Q: What does r2SCAN+rVV10 give for titanium diselenide (0001)/titanium(0001)?
A: The ideal work of separation (W_sep) is 2.55 J/m^2, the minimum interfacial distance is 2.48 Å and the junction contact potential is 0.802 eV.

Task: estimate the r2SCAN result for monoclinic CoRu₅Sn₆ (space group C2/m) (ε_biax = +2.4% in the (001) plane, all other strains zero) (remark: doubtful).
Answer: E(ε) − E(0) 20.61 meV per atom and avg. in-plane stress (+ = tension) 6.632 GPa

Task: estimate the r2SCAN with HSE06 band edges result for the V_Mg defect in orthorhombic MgSi₂B₁₂ (space group Pnma) (at the chemical potential limit most favorable to the defect) (remark: further charges may be stable).
Answer: defect formation energy E^f for a mid-gap Fermi level 0.17 eV

Task: estimate the r2SCAN+rVV10 result for triclinic C₂₄H₃₂CuN₈O₄S₂ (space group P1̄).
Answer: energy above hull (E_hull) 180 meV per atom, cohesive energy (E_coh) 4.69 eV atom⁻¹ and ρ_calc 1.57 g cm⁻³

Task: estimate the r2SCAN result for tetragonal Sc₂Cu₃Au (space group P4mm).
Answer: bare conduction-electron plasma energy Ep 4.24 eV, lowest of the three principal unscreened plasma energies 3.47 eV, lowest-energy plasmon 12.02 eV, solar absorptance at zero transmittance 50 %, T_lum (film thickness 10 nm) 25 % and width of the photon-energy range with hyperbolic dispersion 0.00 eV

Q: What does r2SCAN give for monoclinic Cu₇Zn₃ (space group C2/m)?
A: The plasma frequency is 8.79 eV, the root mean square (RMS) electron velocity on the Fermi surface is 11.4 ×10⁵ m/s, the ρ0 × λ is 7.40 ×10⁻¹⁶ Ω m², the lowest free-carrier plasma energy is 8.61 eV, the largest intraband plasma frequency is 8.97 eV and the best-axis ρλ is 7.20 ×10⁻¹⁶ Ω m².

Q: What does BLYP give for stannite Cu₂ZnGeSe₄ (space group I4̄2m)?
A: The formation enthalpy is -0.40 eV atom⁻¹.

Q: What does r2SCAN with HSE06 band edges give for the V_Mg defect in ilmenite-type MgSnO₃ (space group R3̄)?
A: The emission linewidth at 300 K for electron capture by the -1 charge state is 0.67 eV.

Task: estimate the dielectric-dependent PBE0 result for the 4H-SiC/a-Ba₀.₇B₀.₃O₁.₁₅ interface (remark: a learned potential made the glass).
Answer: calculated Eg of the dielectric 5.071 eV

Q: What does r2SCAN give for Ba2GeO4 (space group P21/c)?
A: The effective mass of electrons at an angle of 8° to [101̄] is 0.41 mₑ, the effective mass of electrons at an angle of 4° to [101] is 0.48 mₑ and the effective electron mass in the b direction is 0.49 mₑ.

Task: estimate the LDA result for the (001) surface of Ba2P (space group Fd-3m) (13.1 Å film).
Answer: work function 2.46 eV

Task: estimate the r2SCAN result for orthorhombic MgGaAlS₄ (space group Imma).
Answer: nearest-neighbour Ga–S distance 2.27 Å, nearest-neighbour Al–S distance 2.40 Å and nearest-neighbour Mg–S distance 2.50 Å

Task: estimate the r2SCAN result for cubic TaNi₄Ir (space group F4̄3m).
Answer: principal EFG component Vzz at the Ta site 0.00 ×10²¹ V/m², principal EFG component Vzz at the Ni site 0.83 ×10²¹ V/m², quadrupole asymmetry parameter for nickel 0.00, Ni quadrupolar coupling magnitude 3.25 MHz, highest NQR transition frequency for Ni 1.63 MHz and principal EFG component Vzz at the Ir site 0.00 ×10²¹ V/m²

Task: estimate the LDA result for tetragonal AgCd₂AlSe₄ (space group I4̄2m) (remark: without LO-TO splitting).
Answer: highest Γ-point phonon frequency 349 cm-1

Task: estimate the GW (G0W0@r2SCAN) result for Li5NbO5 (space group C2/m).
Answer: calculated minimum vertical gap between the valence and conduction bands 5.67 eV, quasi-particle pole strength at the valence band top 0.76, quasi-particle pole strength at the conduction band bottom 0.79, calculated band gap with SOC 5.43 eV and calculated Eg^dir (with SOC) 5.65 eV

Q: What does HSE06 give for rhombohedral Na₂Ni(CO₃)₂ (space group R3̄)?
A: The maximum absolute local magnetic moment on Ni (atomic-sphere integration) is 1.75 μ_B.

Q: What does MACE-MPA-0 (machine-learned potential) give for LaMnSbO6 (space group P312) (-3% biaxial strain in the (10-10) plane, other dimensions held)?
A: The lowest Γ-point phonon frequency excluding acoustic modes (imaginary reported as negative) is 103.3 cm-1.

Task: estimate the HSE06 result for K2Cu2GeS4 (space group P2/c).
Answer: calculated energy band gap 2.61 eV
Experimentally, K2Cu2GeS4 (monoclinic) has a band gap of 2.3 eV (single crystal).

Task: estimate the r2SCAN result for cubic Sm₂Ti₂O₇(331) surface (space group Fd3̄m).
Answer: surface formation energy 1.24 J/m^2

Q: What does r2SCAN give for Ti4Mo3Zn (space group Pmmm)?
A: The color coordinate L* is 81, the CIELAB red-green coordinate a* is -2, the CIELAB b* is 3 and the chroma in the CIE L*a*b* colour space is 4.

Q: What does LDA give for rhombohedral ZrSe₂ (space group R3̄m)?
A: The lowest Γ-point phonon frequency excluding acoustic modes (imaginary reported as negative) is 119.0 cm-1.

Q: What does PET-OMAD-S (machine-learned potential) give for In3Sn (space group Pmmn) (remark: doubtful: it relaxed to a cell whose proportions differ from the given one's by over 8%)?
A: The isotropic shear modulus μ (Hill approximation) is 5.41 GPa, the Young's modulus (Voigt–Reuss–Hill average) is 15.57 GPa, the νH is 0.440, the vL (polycrystal) is 2.600 km s⁻¹, the transverse sound velocity vt of the polycrystalline aggregate is 0.854 km s⁻¹ and the elastic Debye temperature θD is 97.76 K.

Task: estimate the r2SCAN+rVV10 result for monoclinic BaInBrCl₂ (space group P2₁/m).
Answer: energy above hull (E_hull) 109 meV per atom, cohesive energy (E_coh) 3.80 eV atom⁻¹ and ρ_calc 4.01 g cm⁻³

Q: What does PBE+D3 give for Nb3Au (space group Pm-3n)?
A: The magnetization M is 0.00 μ_B/atom.

Q: What does r2SCAN give for SmIr2Sn2 (space group I4/mmm)?
A: The magnetization M is 1.16 μ_B/atom.

Q: What does r2SCAN give for CaZnAl3 (space group I-4m2)?
A: The Zn quadrupolar coupling magnitude is 7.87 MHz and the highest NQR transition frequency for Zn is 2.36 MHz.

Q: What does r2SCAN give for monoclinic Nb₂AsP (space group Cm) ([001] axis strained uniaxially by -1.5%)?
A: The cell parameter a is 12.14 Å, the cell parameter along the b axis is 3.420 Å, the c-axis lattice parameter is 10.02 Å, the ρ_calc is 7.274 g cm⁻³, the ⟨dNN⟩ is 2.554 Å and the shortest bond length from As to its first coordination sphere is 2.584 Å.

Q: What does r2SCAN+rVV10 give for monoclinic Sr₂ZnInN (space group P2₁/m)?
A: The stiffness coefficient c11 is 75.8 GPa, the stiffness coefficient c12 is 29.2 GPa, the stiffness coefficient c13 is 33.5 GPa, the stiffness coefficient c22 is 69.3 GPa, the stiffness coefficient c23 is 24.2 GPa and the stiffness coefficient c33 is 59.1 GPa.

Q: What does r2SCAN give for monoclinic Y₂CoSn₂ (space group C2/m)?
A: The stiffness coefficient c44 is 56.4 GPa, the stiffness coefficient c55 is 45.1 GPa, the stiffness coefficient c66 is 43.7 GPa, the stiffness coefficient c15 is -4.7 GPa, the stiffness coefficient c25 is 6.6 GPa and the stiffness coefficient c35 is 1.8 GPa.

Q: What does r2SCAN+rVV10 give for NdZn(100)/CuMnAs(001)?
A: The ideal work of separation (W_sep) is 3.58 J/m^2, the minimum interfacial distance is 2.44 Å and the junction contact potential is -0.43 eV.

Q: What does r2SCAN give for RhZn (space group C2/m)?
A: The real part of the dielectric constant at a wavelength of 633 nm is -5.8 and the ε″(633 nm) is 28.

Task: estimate the r2SCAN+rVV10 result for BiMnIn2Se6 (space group C2/c).
Answer: size of the spin moment per manganese atom with spin-orbit interaction included 3.92 μ_B and total spin magnetic moment with spin-orbit coupling 4.00 μB per formula unit